crystal, symmetry, method, remark, result
O3-sodium cobalt oxide, R-3m, PBEsol, -, "unit cell volume (hexagonal axes, 12 atoms) 112.0 Å³; volume per atom 9.336 Å³"
molybdenum phosphide, P-6m2, PET-OMAD-S (machine-learned potential), -, unit cell volume 28.15 Å³; number of formula units Z 1
Hf-Fe-Al compound HfFe6Al6, Immm, r2SCAN, -, unit cell volume (26 atoms) 353.6 Å³
Sc-Ni-Ag compound Sc12Ni6Ag, Im-3, r2SCAN, -, unit cell volume (Z = 2) 724.7 Å³
CsCl-type CaCd, -, SCAN, -, unit cell volume 54.39 Å³; number of formula units Z 1
strontium zinc oxide, Pnma, LDA, doubtful: this method may have relaxed the cell to another structure than the given one, unit cell volume 201.5 Å³; number of formula units Z 4
Co2CrO5 (cobalt chromium oxide), Cmcm, PBE+U, -, unit cell volume (32 atoms) 327.4 Å³
YAl2GaN4 (yttrium aluminum gallium nitride), P2/m, PET-OMat-S (machine-learned potential), -, unit cell volume 83.17 Å³; number of formula units Z 1
LiCdCl3, Pm-3m, PBEsol, -, unit cell volume 134.1 Å³; number of atoms in the cell 5; volume per atom 26.82 Å³
kesterite MgCu2SnS4, -, PBE, -, unit cell volume (Z = 2) 339.5 Å³; volume per atom 21.22 Å³
Mn-Fe-Pt compound MnFePt2, Pmmm, MACE-MPA-0 (machine-learned potential), -, unit cell volume (Z = 1) 57.72 Å³; volume per atom 14.43 Å³
Nb2CN, Pmm2, MACE-MPA-0 (machine-learned potential), -, unit cell volume (4 atoms) 45.17 Å³
cubic cesium lead bromide, Pm-3m, vdW-DF2, -, unit cell volume 226.2 Å³; number of formula units Z 1; volume per atom 45.24 Å³
cubic perovskite calcium titanate, -, PBE, -, unit cell volume (Z = 1) 58.32 Å³
W2RuPt2Si4 (tungsten ruthenium platinum silicide), P3m1, r2SCAN+rVV10, -, unit cell volume 147.0 Å³; number of atoms in the cell 9
WMo2N (tungsten molybdenum nitride), C2/m, r2SCAN, -, unit cell volume (Z = 4) 207.4 Å³